[HSE06 + SOC] Cu₂GeS₂Se₂Zn (Pmn2₁, #31), conduction electrons: Seebeck coefficient S at T = 300 K and doping concentration 1e+18 cm⁻³ = -270 μV K⁻¹, Seebeck coefficient S at T = 300 K and doping concentration 1e+19 cm⁻³ = -105 μV K⁻¹, Seebeck coefficient S at T = 300 K and doping concentration 1e+20 cm⁻³ = -60 μV K⁻¹
[r2SCAN+rVV10] C14H20Br3IN2 (C2/c): average Bader charge of C = 0.13 e, average Bader charge of H = 0.12 e, average Bader charge of N = -1.36 e, average Bader charge of I = 0.15 e, average Bader charge of Br = -0.56 e
[r2SCAN+rVV10] cupric nitrate (P1̄, #2), temp. 300 K: cubic force at classical thermal amplitudes (% of harmonic) = 13, % of heat-carrying phonon scattering from 4ph processes = 18, percentage contribution of tunneling to thermal conductivity = 6
[G0W0 from r2SCAN, with the vacuum from r2SCAN] LiBa3TeF5 (P4/nmm), (104) surface: surface G₀W₀ ionization energy (IE) of the lowest-energy facet = 5.28 eV, surface EA (G0W0) = 0.67 eV
[DD-RSH-CAM] CdSO₄·H₂O (P2₁/c, #14), lithium replacing cadmium (Li_Cd) (remark: further charges may be stable): acceptor ionization energy (0/-1) = 2.51 eV, charge-state transition level (0/-1) under the CBM = 5.81 eV
[r²SCAN] Pt3Cu3Al2 (Pmmm): imaginary part of the interband dielectric function at 0.5 eV = 63, imaginary part of the interband dielectric function at 0.75 eV = 62, imaginary part of the interband dielectric function at 1 eV = 47, imaginary part of the interband dielectric function at 1.25 eV = 35, imaginary part of the interband dielectric function at 1.5 eV = 27, imaginary part of the interband dielectric function at 2 eV = 18
[PBEsol+D4] CsHF (C2/m): ε_s = 6.5
[r2SCAN+rVV10] melt-quenched amorphous Ti–Ta–Al–O (17.3 at.% Ti, 9.8 at.% Ta, 5.5 at.% Al and 67.4 at.% O) (remark: a learned potential made the glass): harmonic vibrational heat capacity per unit mass at 100 K = 0.171 kJ/(kg K), harmonic vibrational heat capacity per unit mass at 150 K = 0.272 kJ/(kg K), harmonic vibrational heat capacity per unit mass at 200 K = 0.354 kJ/(kg K), harmonic vibrational heat capacity per unit mass at 250 K = 0.418 kJ/(kg K), harmonic vibrational heat capacity per unit mass at 300 K = 0.466 kJ/(kg K), harmonic vibrational heat capacity per unit mass at 400 K = 0.529 kJ/(kg K)
[r2SCAN+rVV10] Y₄BiSe₃ (yttrium bismuth selenide) (Cmmm, #65): 11 component of the elastic stiffness tensor in Voigt notation = 132 GPa, 12 component of the elastic stiffness tensor in Voigt notation = 21.7 GPa, 13 component of the elastic stiffness tensor in Voigt notation = 81.3 GPa, 22 component of the elastic stiffness tensor in Voigt notation = 195 GPa, 23 component of the elastic stiffness tensor in Voigt notation = 20.8 GPa, 33 component of the elastic stiffness tensor in Voigt notation = 130 GPa
[r2SCAN with HSE06 band edges] wollastonite (CaSiO3) (P-1), P on Si's site, site 2i at 0.23 0.11 0.31, in the growth that favours it most: defect formation energy with E_F halfway between the VBM and CBM = 0.18 eV
[HSE] Rb2CaBe2Se4 (C2/m): computed minimum direct energy gap = 3.37 eV, computed band gap with SOC = 3.29 eV
[r²SCAN] Ca-Y-Sc compound CaY₂Sc (P4/mmm, #123): optical reflectivity R at 450 nm = 50 %, optical reflectivity R at 550 nm = 55 %, optical reflectivity R at 633 nm = 60 %, optical reflectivity R at 650 nm = 59 %